With PBEsol, we obtain for MgAg2Sn [P4/mmm] a volume of the unit cell of 75.58 Å³, a number of formula units Z of 1 and a volume per atom of 18.90 Å³.
Calculations on c-Zr3N4 with PET-OMat-S (machine-learned potential) yield a volume of the unit cell of 312.4 Å³ and a number of atoms in the cell of 28.
With r2SCAN, we obtain for BaCaCdO3 [Cmcm] a volume of the unit cell (24 atoms) of 422.6 Å³.
With PBEsol, we obtain for Ru4GeSi3 [R3] a volume of the unit cell (hexagonal axes) of 316.9 Å³, a number of formula units Z of 3 and a volume per atom of 13.20 Å³.
With r2SCAN, we obtain for Zr2TlC [P6_3/mmc] a volume of the unit cell (Z = 2) of 148.5 Å³.
Calculations on SrAl2PbO6 [P4/mmm] with PBEsol yield a volume of the unit cell of 107.3 Å³, a number of formula units Z of 1 and a volume per atom of 10.73 Å³.
With r2SCAN, we obtain for HfZr2SiO8 [Pmmn] a volume of the unit cell (24 atoms) of 273.0 Å³.
Calculations on NbMo2WSe8 [Pmm2] with rVV10 yield a volume of the unit cell (12 atoms) of 260.1 Å³.
Calculations on Cu16Hg7BeGe8S32 [Cm] with r²SCANh yield a volume of the unit cell (128 atoms) of 2499 Å³.
With PET-OMat-S (machine-learned potential), we obtain for Cs3RbAu7Sn2 [R3m] a volume of the unit cell (hexagonal axes) of 1277 Å³ and a number of formula units Z of 3.
Calculations on CuS [C2/c] with PBE yield a volume of the unit cell of 143.7 Å³ and a number of atoms in the cell of 8.
With r2SCAN, we obtain for NaAg5F8 [C2] a volume of the unit cell (Z = 2) of 371.0 Å³ and a volume per atom of 13.25 Å³.
Calculations on CrCo3Ni [Cm] with PET-OMat-S (machine-learned potential) yield a volume of the unit cell (Z = 2) of 108.1 Å³ and a volume per atom of 10.81 Å³.
With r2SCAN, we obtain for Si3PON5 [P2_1] a volume of the unit cell (20 atoms) of 230.2 Å³ and a volume per atom of 11.51 Å³.
Calculations on delafossite CuRhO2 [R-3m] with PBEsol yield a volume of the unit cell (hexagonal axes) of 140.6 Å³ and a number of formula units Z of 3.
Calculations on dyscrasite (Ag3Sb) [Pmm2] with PBEsol yield a volume of the unit cell of 75.40 Å³, a number of atoms in the cell of 4 and a volume per atom of 18.85 Å³.
Calculations on Mg8SeTe7 [Fmm2] with MACE-MPA-0 (machine-learned potential) yield a volume of the unit cell of 2123 Å³, a number of formula units Z of 4 and a volume per atom of 33.18 Å³.
With HSE06, we obtain for CGe2Si2 [R3m] a volume of the unit cell (hexagonal axes) of 505.6 Å³ and a number of atoms in the cell of 30.
With PET-OMat-S (machine-learned potential), we obtain for Zn3InSnSe2 [R-3m] a volume of the unit cell (hexagonal axes) of 449.7 Å³ and a number of formula units Z of 3.
With PBE, we obtain for Nb8Co2PdSb4 [I-42m] a volume of the unit cell (30 atoms) of 552.0 Å³ and a volume per atom of 18.40 Å³.
Calculations on KNaCd2BiSb [Cm] with PET-OMat-S (machine-learned potential) yield a volume of the unit cell of 383.6 Å³ and a number of atoms in the cell of 12.
Calculations on BiSb3Se2Te4 [R3m] with PBE+D3(BJ) yield a volume of the unit cell (hexagonal axes, 30 atoms) of 901.5 Å³ and a volume per atom of 30.05 Å³.
With PBEsol, we obtain for SrMg5Se6 [C2/m] a volume of the unit cell (24 atoms) of 523.8 Å³.
Calculations on Au with vdW-DF-cx yield a volume of the unit cell (4 atoms) of 68.64 Å³.
With GFN1-xTB (tight binding), we obtain for SnGe [P3m1] a volume of the unit cell of 171.5 Å³ and a number of formula units Z of 3.
Calculations on junitoite (CaZn2Si2O7·H2O) with r2SCAN yield a volume of the unit cell of 670.8 Å³, a number of atoms in the cell of 60 and a volume per atom of 11.18 Å³.
With LAK, we obtain for Ba2HfZrO6 [P4/mmm] a volume of the unit cell (10 atoms) of 150.1 Å³.
With rev-vdW-DF2, we obtain for S2O4Cl2 [P1] a volume of the unit cell (Z = 1) of 159.3 Å³.
Calculations on LiFeGe2O6 [C2/c] with PBE+U yield a volume of the unit cell (40 atoms) of 453.6 Å³.
With r2SCAN, we obtain for Ti6HfIn [Amm2] a volume of the unit cell (16 atoms) of 294.4 Å³ and a volume per atom of 18.40 Å³.
With PBE+D3(BJ), we obtain for NbMoSe3Te [P3m1] a volume of the unit cell (Z = 1) of 129.0 Å³.
With PET-OMat-S (machine-learned potential), we obtain for V2PtNi3 [P4/mmm] a volume of the unit cell of 74.43 Å³, a number of formula units Z of 1 and a volume per atom of 12.40 Å³.